Tl6SeI4 in P4/mnc by r2SCAN+rVV10 -> isochoric molar heat capacity at 50 K 219 J/(mol K), isochoric molar heat capacity at 100 K 257 J/(mol K), isochoric molar heat capacity at 200 K 270 J/(mol K), isochoric molar heat capacity at 298 K 273 J/(mol K), isochoric molar heat capacity at 600 K 274 J/(mol K), isochoric molar heat capacity at 1000 K 274 J/(mol K)
TlTmSe2 in R-3m by r2SCAN+rVV10 -> isochoric molar heat capacity at 50 K 52.8 J/(mol K), isochoric molar heat capacity at 100 K 81.2 J/(mol K), isochoric molar heat capacity at 200 K 94.4 J/(mol K), isochoric molar heat capacity at 298 K 97.2 J/(mol K), isochoric molar heat capacity at 600 K 99.2 J/(mol K), isochoric molar heat capacity at 1000 K 99.6 J/(mol K)
Ca3Ru2O7 in Cmc21 by r2SCAN -> isochoric molar heat capacity at 50 K 28 J/(mol K), isochoric molar heat capacity at 100 K 96 J/(mol K), isochoric molar heat capacity at 200 K 196 J/(mol K), isochoric molar heat capacity at 298 K 241 J/(mol K), isochoric molar heat capacity at 600 K 282 J/(mol K), isochoric molar heat capacity at 1000 K 293 J/(mol K)
Ba2Y2CuPtO8 in Pnma by r2SCAN -> isochoric molar heat capacity at 50 K 56 J/(mol K), isochoric molar heat capacity at 100 K 140 J/(mol K), isochoric molar heat capacity at 200 K 244 J/(mol K), isochoric molar heat capacity at 298 K 290 J/(mol K), isochoric molar heat capacity at 600 K 332 J/(mol K), isochoric molar heat capacity at 1000 K 343 J/(mol K)
KIn(TeO3)2 in Pnma by r2SCAN -> isochoric molar heat capacity at 50 K 54 J/(mol K), isochoric molar heat capacity at 100 K 110 J/(mol K), isochoric molar heat capacity at 200 K 170 J/(mol K), isochoric molar heat capacity at 298 K 200 J/(mol K), isochoric molar heat capacity at 600 K 233 J/(mol K), isochoric molar heat capacity at 1000 K 243 J/(mol K)
BaY6Si3B6O24F2 in P3m1 by r2SCAN -> isochoric molar heat capacity at 50 K 76 J/(mol K), isochoric molar heat capacity at 100 K 235 J/(mol K), isochoric molar heat capacity at 200 K 491 J/(mol K), isochoric molar heat capacity at 298 K 659 J/(mol K), isochoric molar heat capacity at 600 K 903 J/(mol K), isochoric molar heat capacity at 1000 K 987 J/(mol K)
Zr5Ga2C3 in R-3m by r2SCAN -> isochoric molar heat capacity at 50 K 44 J/(mol K), isochoric molar heat capacity at 100 K 108 J/(mol K), isochoric molar heat capacity at 200 K 175 J/(mol K), isochoric molar heat capacity at 298 K 207 J/(mol K), isochoric molar heat capacity at 600 K 237 J/(mol K), isochoric molar heat capacity at 1000 K 245 J/(mol K)
HfV2F8 in C2/m by r2SCAN+U -> isochoric molar heat capacity at 50 K 44 J/(mol K), isochoric molar heat capacity at 100 K 111 J/(mol K), isochoric molar heat capacity at 200 K 195 J/(mol K), isochoric molar heat capacity at 298 K 230 J/(mol K), isochoric molar heat capacity at 600 K 262 J/(mol K), isochoric molar heat capacity at 1000 K 270 J/(mol K)